- Zr2TiAuO in P4/mmm: r2SCAN ΔE$_{hull}$ 45 meV per atom, cohesive energy 5.86 eV per atom, Fermi-level density of states 0.48 per eV per atom, band-structure Sommerfeld coefficient γ$_{band}$ 5.65 mJ/(mol K²), mass density 9.02 g cm⁻³, ΔH$_f$ (incl. SOC) -1.418 eV per atom
- iridium niobium sulfide IrNb$_3$S$_6$ in P6$_3$22: r2SCAN ΔE$_{hull}$ 29 meV per atom, cohesive energy 5.54 eV per atom, Fermi-level density of states 0.24 per eV per atom, band-structure Sommerfeld coefficient γ$_{band}$ 5.7 mJ/(mol K²), mass density 6.35 g cm⁻³, ΔH$_f$ (incl. SOC) -1.124 eV per atom
- TaNbGe2Si2 in C2/m: PBEsol+DMFT γ$_{el}$ 4.350 mJ/(mol K²)
- barium platinum phosphide Ba$_2$Pt$_8$P in Amm2: r2SCAN ΔE$_{hull}$ 0.0 meV per atom, cohesive energy 5.55 eV per atom, Fermi-level density of states 0.38 per eV per atom, band-structure Sommerfeld coefficient γ$_{band}$ 9.9 mJ/(mol K²), mass density 14.5 g cm⁻³, ΔH$_f$ (incl. SOC) -0.700 eV per atom
- Th2N2Te in I4/mmm: r2SCAN isochoric molar heat capacity at 50 K 39.5 J/(mol K), isochoric molar heat capacity at 100 K 65.5 J/(mol K), isochoric molar heat capacity at 200 K 92.5 J/(mol K), isochoric molar heat capacity at 298 K 106.0 J/(mol K), isochoric molar heat capacity at 600 K 119.0 J/(mol K), isochoric molar heat capacity at 1000 K 122.5 J/(mol K)
- lanthanum ruthenium iridium boride LaRuIrB$_2$ in I$\bar{4}$m2, at the lattice parameters of LaRuCoB$_2$: PBEsol+DMFT γ$_{el}$ 4.765 mJ/(mol K²)
- a-Te$_{50}$Ge$_{37}$Se$_{13}$: r2SCAN+rVV10 (remark: a learned potential made the glass) S$_{vib}$(300 K) 5.44 k_B per atom, zero-point energy 21.9 meV per atom
- yttrium zirconium sulfide Y$_2$ZrS$_5$ in Pnma: r2SCAN isochoric molar heat capacity at 50 K 36.8 J/(mol K), isochoric molar heat capacity at 100 K 102.4 J/(mol K), isochoric molar heat capacity at 200 K 163.2 J/(mol K), isochoric molar heat capacity at 298 K 181.6 J/(mol K), isochoric molar heat capacity at 600 K 194.4 J/(mol K), isochoric molar heat capacity at 1000 K 197.6 J/(mol K)
- Ho2CoIn8 in P4/mmm: r2SCAN isochoric molar heat capacity at 50 K 135 J/(mol K), isochoric molar heat capacity at 100 K 222 J/(mol K), isochoric molar heat capacity at 200 K 260 J/(mol K), isochoric molar heat capacity at 298 K 267 J/(mol K), isochoric molar heat capacity at 600 K 273 J/(mol K), isochoric molar heat capacity at 1000 K 274 J/(mol K)
- Fe$_{56}$B$_{24}$Ta$_{20}$ metallic glass: r2SCAN (remark: a learned potential made the glass) S$_{vib}$(300 K) 3.13 k_B per atom, zero-point energy 49.0 meV per atom
- intermetallic LaPdCuAl in R3m: r2SCAN ΔE$_{hull}$ 37 meV per atom, cohesive energy 4.49 eV per atom, Fermi-level density of states 0.64 per eV per atom, band-structure Sommerfeld coefficient γ$_{band}$ 6.00 mJ/(mol K²), mass density 6.78 g cm⁻³
- chromium vanadium phosphide CrV$_3$P$_4$ in Pm, (001) in-plane biaxial strain of +1%: PBEsol+DMFT γ$_{el}$ 12.680 mJ/(mol K²)
- Co$_7$Nd$_5$BH$_9$ in P4/nmm, double counting: fixed, bands: r2scan, kelvin: 600: r2SCAN+DMFT at 600 K with a fixed double counting (remark: 4f levels left out) percentage of magnetic-ion-derived states at the poorer edge of the DMFT gap E$_g$, reported as 0 if E$_g$ is zero or set by a wide band 0.00 %, electronic heat capacity coefficient by DMFT 163 mJ/(mol K²)
- Y2CuIn3 in Cm: r2SCAN ΔE$_{hull}$ 33 meV per atom, cohesive energy 3.74 eV per atom, Fermi-level density of states 0.48 per eV per atom, band-structure Sommerfeld coefficient γ$_{band}$ 6.72 mJ/(mol K²), mass density 6.91 g cm⁻³
- intermetallic Fe$_3$CoNi$_2$ in Cmmm: r2SCAN ΔE$_{hull}$ 78 meV per atom, cohesive energy 4.74 eV per atom, Fermi-level density of states 0.70 per eV per atom, band-structure Sommerfeld coefficient γ$_{band}$ 9.90 mJ/(mol K²), mass density 8.37 g cm⁻³
- intermetallic MnCo in Pmma, (100) face, slab thickness = 11.6 Å: PBEsol+DMFT γ$_{el}$ 11.774 mJ/(mol K²)
- indium niobium sulfide InNb$_3$S$_6$ in P6$_3$/mcm: r2SCAN ΔE$_{hull}$ 10 meV per atom, cohesive energy 5.13 eV per atom, Fermi-level density of states 0.36 per eV per atom, band-structure Sommerfeld coefficient γ$_{band}$ 8.4 mJ/(mol K²), mass density 4.87 g cm⁻³
- SnMnTeO$_6$ in P$\bar{3}$1c: r2SCAN+U isochoric molar heat capacity at 50 K 23.4 J/(mol K), isochoric molar heat capacity at 100 K 63.9 J/(mol K), isochoric molar heat capacity at 200 K 127.8 J/(mol K), isochoric molar heat capacity at 298 K 165.6 J/(mol K), isochoric molar heat capacity at 600 K 206.1 J/(mol K), isochoric molar heat capacity at 1000 K 217.8 J/(mol K)
- amorphous Sn39Ga37In24 oxide: r2SCAN+rVV10 (remark: a learned potential made the glass) S$_{vib}$(300 K) 2.41 k_B per atom, zero-point energy 67.7 meV per atom
- nickel aluminum chromium oxide NiAlCrO$_4$ in P4$_1$22: r2SCAN+U isochoric molar heat capacity at 50 K 6.3 J/(mol K), isochoric molar heat capacity at 100 K 32.2 J/(mol K), isochoric molar heat capacity at 200 K 88.2 J/(mol K), isochoric molar heat capacity at 298 K 121.8 J/(mol K), isochoric molar heat capacity at 600 K 158.2 J/(mol K), isochoric molar heat capacity at 1000 K 168.0 J/(mol K)
- Hf6NiRu5 in Immm: r2SCAN ΔE$_{hull}$ 43 meV per atom, cohesive energy 6.95 eV per atom, Fermi-level density of states 0.23 per eV per atom, band-structure Sommerfeld coefficient γ$_{band}$ 6.4 mJ/(mol K²), mass density 13.51 g cm⁻³, ΔH$_f$ (incl. SOC) -0.770 eV per atom
- Ga$_2$TeSe$_2$ in Cc: r2SCAN+rVV10 isochoric molar heat capacity at 50 K 48.0 J/(mol K), isochoric molar heat capacity at 100 K 85.5 J/(mol K), isochoric molar heat capacity at 200 K 111.5 J/(mol K), isochoric molar heat capacity at 298 K 118.5 J/(mol K), isochoric molar heat capacity at 600 K 123.0 J/(mol K), isochoric molar heat capacity at 1000 K 124.0 J/(mol K)
- yttrium tungsten aluminum germanide Y$_3$WAl$_3$Ge$_2$ in P$\bar{6}$2m: r2SCAN ΔE$_{hull}$ 87 meV per atom, cohesive energy 4.89 eV per atom, Fermi-level density of states 0.33 per eV per atom, band-structure Sommerfeld coefficient γ$_{band}$ 7.02 mJ/(mol K²), mass density 6.13 g cm⁻³, ΔH$_f$ (incl. SOC) -0.569 eV per atom
- a-Te$_{48}$Si$_{26}$As$_{14}$Ge$_{12}$: r2SCAN+rVV10 (remark: a learned potential made the glass) S$_{vib}$(300 K) 4.77 k_B per atom, zero-point energy 30.8 meV per atom
- intermetallic HfTiTaPd in P4mm: r2SCAN ΔE$_{hull}$ 53 meV per atom, cohesive energy 6.09 eV per atom, Fermi-level density of states 0.87 per eV per atom, band-structure Sommerfeld coefficient γ$_{band}$ 8.16 mJ/(mol K²), mass density 12.08 g cm⁻³, ΔH$_f$ (incl. SOC) -0.315 eV per atom
- Fe$_{42}$Co$_{31}$Mo$_{15}$Ta$_{12}$ metallic glass: r2SCAN (remark: a learned potential made the glass; some cells are partly ordered) S$_{vib}$(300 K) 3.82 k_B per atom, zero-point energy 33.9 meV per atom
- indium titanium oxide In$_2$TiO$_5$ in Pnma: self-consistent phonons (a learned potential corrected by r2SCAN, on DFT's structure as the potential relaxed it when warm) SCPH stabilisation temperature with a machine-learned force field corrected to the r2SCAN level 0.0 K, anharmonicity score at 300 K for classical nuclei from SCPH with an r²SCAN-corrected ML potential 0.22, lowest cell-doubling ω$_{static}$ (SCPH, 300 K, r2SCAN-corrected MLP) 73 cm⁻¹, lowest static optical phonon frequency at Γ (SCPH, r²SCAN-corrected potential, 300 K) 68 cm⁻¹, lowest static phonon frequency in the supercell at 300 K (SCPH, r2SCAN-corrected potential) 66 cm⁻¹, vibrational entropy at 300 K from SCPH with an r2SCAN-corrected machine-learning potential 156.8 J/(mol K)
- Sr7Mg5Cd12SbAs15 in P3m1, element: Mg: a learned potential, harmonic, on a structure that the potential relaxed and DFT didn't ω$_{upper}$/ω$_{lower}$ of the lowest phonon gap (MLIP, 1 if none) 1.05, ZPE (MLIP) 24.8 meV per atom, vibrational entropy at 298 K by a learned potential 1572 J/(mol K), Mg phonon band center (MLIP) 195 cm⁻¹, 1D u$_{rms}$ (Mg, 298 K, ML potential) 0.149 Å
- intermetallic CaPdGa in P$\bar{6}$2m: r2SCAN ΔE$_{hull}$ 52 meV per atom, cohesive energy 3.73 eV per atom, Fermi-level density of states 0.60 per eV per atom, band-structure Sommerfeld coefficient γ$_{band}$ 4.23 mJ/(mol K²), mass density 6.01 g cm⁻³
- CaLaSe2 in I41/amd: r2SCAN+rVV10 ΔE$_{hull}$ 53 meV per atom, cohesive energy 5.21 eV per atom, Fermi-level density of states 0.39 per eV per atom, band-structure Sommerfeld coefficient γ$_{band}$ 3.72 mJ/(mol K²), mass density 5.18 g cm⁻³
- MgZrGa2 in P4/mmm: PBEsol entropy (298.15 K) 126.88 J/(mol K)
- intermetallic Sc$_3$Rh$_2$, (0001)-oriented film, thickness t ≈ 11 Å: PBEsol+DMFT γ$_{el}$ 9.375 mJ/(mol K²)